## VSnF8 [Imm2]
r2SCAN+rVV10 results
cell volume: 282.2 Å³
number of atoms in the cell: 20
volume per atom: 14.11 Å³

## Ca2BeSi3 [P3m1]
DFT-r2SCAN results
cell volume: 119.6 Å³
number of atoms in the cell: 6
volume per atom: 19.93 Å³

## Nb4GaS8 [F-43m]
DFT-PBE results
conventional cell volume: 1022 Å³
number of atoms in the cell: 52

## SnZrS2Se2 [P3m1]
optB88-vdW results
unit cell volume (Z = 1): 147.8 Å³

## IrSrO4 [C2/c]
MACE-MPA-0 (machine-learned potential) results
unit cell volume: 369.0 Å³
number of atoms in the cell: 24

## RuWO4 [P-6m2]
PBE+D3(BJ) results
volume of the conventional unit cell: 69.87 Å³
number of atoms in the cell: 6
volume per atom: 11.65 Å³

## hexagonal-diamond Ge [P63/mmc]
PET-OMat-S+D3(BJ) (machine-learned potential) results
unit cell volume: 92.62 Å³
number of atoms in the cell: 4

## AlAg2Ca2 [Immm]
DFT-HSE06 results
volume of the conventional unit cell: 246.0 Å³
number of atoms in the cell: 10

## SnCuHf [P-62m]
PET-OMat-S (machine-learned potential) results
unit cell volume: 168.6 Å³
number of atoms in the cell: 9

## OsO2F [C2221]
DFT-r2SCAN results
conventional cell volume: 181.1 Å³
number of atoms in the cell: 16

## bct Sn [I4/mmm]
DFT-PBE results
cell volume (2 atoms): 56.91 Å³

## In2ZnGeN4 [I-42m]
PET-OMAD-S (machine-learned potential) results
cell volume (Z = 2): 213.6 Å³

## Sn3Ge3As8 [R3]
DFT-r2SCAN results
conventional cell volume (hexagonal axes): 1067 Å³
number of atoms in the cell: 42

## Sn2GeSi [C2/m]
PET-OMat-S (machine-learned potential) results
cell volume (16 atoms): 463.6 Å³
volume per atom: 28.98 Å³

## Zn2TeSe [P-4m2]
Stillinger-Weber (force field) results
unit cell volume: 102.6 Å³
number of formula units Z: 1

## CdMgTe2 [Pna21]
r2SCAN+rVV10 results
unit cell volume: 544.0 Å³
number of formula units Z: 4

## Au [Fm-3m]
DFT-r2SCAN results
unit cell volume: 71.30 Å³
number of atoms in the cell: 4

## Al2TaNbO8 [P2]
DFT-PBEsol results
cell volume (12 atoms): 120.5 Å³
volume per atom: 10.04 Å³

## Ba3B2N4 [P212121]
DFT-HSE06 results
unit cell volume (36 atoms): 693.7 Å³

## Cu6Li6Na [Immm]
r2SCAN+rVV10 results
conventional cell volume (26 atoms): 374.9 Å³
volume per atom: 14.42 Å³

## In2Ir [Fm-3m]
PET-MAD-S 1.6 (machine-learned potential) results
unit cell volume: 258.9 Å³
number of formula units Z: 4
volume per atom: 21.57 Å³

## Ni2AgSeO6 [P1]
r2SCAN+U results
unit cell volume: 105.9 Å³
number of atoms in the cell: 10
volume per atom: 10.59 Å³

## TlGaTe2 [I4/mcm]
DFT-PBEsol results
volume of the unit cell (16 atoms): 469.3 Å³

## Bi10NbTiLa6 [P-31m]
DFT-r2SCAN results
cell volume V (18 atoms): 540.8 Å³